Computed values

1. C$_4$CrHfSi$_2$ [#156]: DFT-r2SCAN E$_f$ -0.03 eV atom⁻¹
2. Ca8Pd3Au [P422]: DFT-r2SCAN E$_f$ -0.53 eV atom⁻¹
3. full-Heusler Ga$_2$IrLi: r2SCAN+rVV10 E$_f$ -0.53 eV atom⁻¹
4. HfZrNbN2 [R3m]: DFT-HSE06 E$_f$ -1.42 eV atom⁻¹